First-principles data

Crystal; Symmetry; System; Functional; Result
film of orthorhombic NiSi (001) on cubic PbTe (100); -; -; r2SCAN+rVV10; shortest film–substrate distance 2.63 Å
YCuSnS3; P21/m; -; r2SCAN; "electron DOS effective mass 1.1 m₀; effective conduction band density of states (300 K) 3.1e+19 cm^-3; CB1–CB2 separation 0.12 eV; mh* 1.0 m₀; density of states effective mass of holes 1.1 m₀; valence-band effective DOS at 300 K 2.8e+19 cm^-3"
BaNi2Bi2; I4/mmm; -; r2SCAN; "absorption cross section per unit volume of a small sphere in water from 400 to 700 nm 20 μm²/μm³; absorption cross section per unit volume of a small sphere in water from 700 to 1350 nm 8.1 μm²/μm³"
Ca2Cu4Te3Se; Cm; external pressure of 3 GPa; PBEsol; average volume per atom 20.9 Å3/atom
SnGeVO6; P42nm; temperature: 600 K; r2SCAN+U; "median phonon MFP for thermal transport 21 nm; v_median of heat-carrying phonons 4.0 km/s; κ-weighted median phonon relaxation time 4.2 ps"
Cu2MgSnS4; I-4; -; r2SCAN+rVV10; average volume per atom 20.4 Å3/atom
Ta3Te2; I4/mmm; -; r2SCAN+rVV10; "dNN(Ta–Ta) 2.87 Å; first-neighbor distance r(Ta–Te) 2.89 Å"
V8Ga3; C2/m; -; r2SCAN; "Drude plasma frequency 1.78 eV; vF,rms 1.56 ×10⁵ m/s; ρ0 × λ 27.2 ×10⁻¹⁶ Ω m²; minimum plasma frequency 1.11 eV; max. plasma freq. 2.38 eV; ρλ product along the best axis 16.6 ×10⁻¹⁶ Ω m²"